First-principles data

hcp Co
functional: r2SCAN, at 300 K with vibrations
volume of the conventional unit cell: 21.60 Å³
number of atoms in the cell: 2
volume per atom: 10.80 Å³

nickel vanadium oxide NiVO4 in C2/m, monoclinic
functional: PBEsol
remark: doubtful
cell volume: 256.8 Å³
number of formula units Z: 4

Cs2 Se1 Sn1 Te3 Zn1 in Cm, monoclinic
functional: HSE06
cell volume (16 atoms): 610.4 Å³

As1 Sb2 Se2 in C2/m, monoclinic
functional: rev-vdW-DF2
volume of the unit cell: 524.8 Å³
number of formula units Z: 4
volume per atom: 26.24 Å³

tungsten molybdenum oxide W2MoO9 in P4/mmm, tetragonal
functional: PET-OMat-S (machine-learned potential)
unit cell volume: 170.5 Å³
number of atoms in the cell: 12

ScAgZn4 in P63mc
functional: r2SCAN+SOC
cell volume V: 189.0 Å³
number of formula units Z: 2

potassium gallium oxide KGaO2 in Pna2_1, orthorhombic
functional: r2SCAN
unit cell volume (Z = 4): 244.8 Å³

barium uranium oxide Ba3UO6 in R-3, rhombohedral
functional: r2SCAN
volume of the conventional unit cell (hexagonal axes, 60 atoms): 1212 Å³

thallium copper iron selenide TlCuFe2Se4 in P4_122, tetragonal
functional: r2SCAN+rVV10
unit-cell volume: 808.6 Å³
number of formula units Z: 4

As1 K4 Na2 P1 in P-6m2, hexagonal
functional: PET-OMat-S (machine-learned potential)
unit cell volume (8 atoms): 259.3 Å³

Ge1 Li2 Pb1 S4 in I-42m, tetragonal
functional: mBEEF
remark: doubtful: it relaxed to a cell whose proportions differ from the given one's by over 8%
unit cell volume: 340.3 Å³
number of formula units Z: 2

magnesium cadmium zinc telluride Mg2CdZnTe4 in R3m, rhombohedral
functional: MACE-MPA-0 (machine-learned potential)
volume of the unit cell (hexagonal axes): 812.3 Å³
number of formula units Z: 3
volume per atom: 33.84 Å³